Crystal, Symmetry, Functional, Result
NdBr₂Cl, Cmcm, r²SCAN+rVV10, DOS effective mass m*_DOS (holes) 2.0 m0; effective density of states for holes at T = 300 K 6.9e+19 cm^-3; splitting of the top two valence bands 0.12 eV
yttrium indium iodide (YInI₄), C2/m, r²SCAN+rVV10, DOS effective mass m*_DOS (holes) 0.82 m0; effective density of states for holes at T = 300 K 1.8e+19 cm^-3; splitting of the top two valence bands 1.16 eV
Sc(SH)S, Cmc21, r²SCAN+rVV10, DOS effective mass m*_DOS (holes) 0.90 m0; effective density of states for holes at T = 300 K 2.1e+19 cm^-3; splitting of the top two valence bands 0.16 eV
NiPS, Pbcn, r²SCAN+rVV10, DOS effective mass m*_DOS (holes) 7.4 m0; effective density of states for holes at T = 300 K 5e+20 cm^-3; splitting of the top two valence bands 0.00 eV
silver scandium iodide (AgScI₄), P2/m, r²SCAN+rVV10, DOS effective mass m*_DOS (holes) 1.0 m0; effective density of states for holes at T = 300 K 2.6e+19 cm^-3; splitting of the top two valence bands 0.52 eV
C₆H₁₄CuN₂O₆, P2₁, r²SCAN+rVV10, DOS effective mass m*_DOS (holes) 7.5 m0; effective density of states for holes at T = 300 K 5.1e+20 cm^-3; valence-band separation E_v1 − E_v2 within the VBM spin channel 0.15 eV
CaPbBr4, P2/m, r²SCAN+rVV10, DOS effective mass m*_DOS (holes) 2.3 m0; effective density of states for holes at T = 300 K 8.6e+19 cm^-3; splitting of the top two valence bands 0.51 eV
TeSO5, P-1, r²SCAN+rVV10, DOS effective mass m*_DOS (holes) 5.8 m0; effective density of states for holes at T = 300 K 3.5e+20 cm^-3; splitting of the top two valence bands 0.01 eV